Simulation summary

formula; functional; remark; result
film of crystalline HfAlN2 on a-HfO2, with 4.5 O/nm² at the interface; r2SCAN; "a learned potential made the glass; this method failed its lab check"; effective work function 3.752 eV
crystalline Hf3Ta on amorphous Al2O3 with 7 O/nm² between them; r2SCAN; "a learned potential made the glass; this method failed its lab check"; effective work function 3.673 eV
film of largely disordered YZr on a-Al2O3, with 2 O/nm² at the interface; r2SCAN; "a learned potential made the glass; this method failed its lab check"; effective work function 3.347 eV
film of crystalline TaC on a-ZrO2, with 7 O/nm² at the interface; r2SCAN; "a learned potential made the glass; this method failed its lab check"; effective work function 3.746 eV
film of crystalline Ag on a-ZrO2, with 7 O/nm² at the interface; r2SCAN; "a learned potential made the glass; this method failed its lab check"; effective work function 6.304 eV
film of AlSr on a-ZrO2; r2SCAN; "a learned potential made the glass; this method failed a lab check: effective work function on HfO₂"; effective work function 3.482 eV
film of Ti3Ta on a-HfSiO4; r2SCAN; "a learned potential made the glass; this method failed a lab check: effective work function on HfO₂"; effective work function 4.158 eV
film of CrHf on a-ZrO2; r2SCAN; "a learned potential made the glass; this method failed a lab check: effective work function on HfO₂"; effective work function 3.74 eV
film of crystalline Hf3WC4 on a-Al2O3, with 4.5 O/nm² at the interface; r2SCAN; "a learned potential made the glass; this method failed its lab check"; effective work function 3.850 eV
film of Ba3Pt on a-SiO2; r2SCAN; a learned potential made the glass; "effective work function 2.69 eV; work function of the parted electrode 2.30 eV"
film of crystalline AlTi on a-Al2O3, with 4.5 O/nm² at the interface; r2SCAN; "a learned potential made the glass; this method failed its lab check"; effective work function 3.740 eV
film of crystalline TaTiC2 on a-Al2O3; r2SCAN; "a learned potential made the glass; this method failed its lab check"; effective work function 4.208 eV
film of BeTa on a-SiO2; r2SCAN; a learned potential made the glass; "effective work function 4.009 eV; work function of the parted electrode 4.076 eV"
film of crystalline Hf3NbN4 on a-ZrO2, with 7 O/nm² at the interface; r2SCAN; "a learned potential made the glass; this method failed its lab check"; effective work function 4.362 eV
film of NbTa on a-SiO2; r2SCAN; a learned potential made the glass; "effective work function 4.03 eV; work function of the parted electrode 3.81 eV; unrelaxed work of separation 2.55 J/m²"
Os3Pt on amorphous ZrO2; r2SCAN; "a learned potential made the glass; this method failed a lab check: effective work function on HfO₂"; effective work function 4.596 eV